First-principles data

Calculations on tetragonal AgAl$_2$LiSe$_4$ [I$\bar{4}$] with WC yield a unit-cell volume (16 atoms) of 377.2 Å³.
Calculations on monoclinic Cd$_2$O$_8$Sn$_3$ [C2/m] with HISS yield a cell volume (Z = 2) of 347.4 Å³ and a volume per atom of 13.36 Å³.
Calculations on tetragonal CoPt$_2$ [I4/mmm] with PET-OMat-S (machine-learned potential) yield a cell volume (6 atoms) of 85.09 Å³.
Calculations on trigonal Br$_2$Ca$_2$Pd [P$\bar{3}$m1] with optB86b-vdW yield a unit cell volume (5 atoms) of 144.8 Å³ and a volume per atom of 28.96 Å³.
Calculations on tetragonal PdTa [P4/nmm] with r²SCAN yield a conventional cell volume of 65.56 Å³ and a number of atoms in the cell of 4.
Calculations on Pt4CuAl [Cmmm] with r²SCAN yield a conventional cell volume of 171.0 Å³ and a number of atoms in the cell of 12.
Calculations on orthorhombic CeCsCuS$_3$ [Cmcm] with PBE yield a volume of the unit cell of 661.7 Å³ and a number of formula units Z of 4.
With PW91, we obtain for orthorhombic Al$_2$InN$_4$Y [Cmmm] a volume of the unit cell (16 atoms) of 187.9 Å³.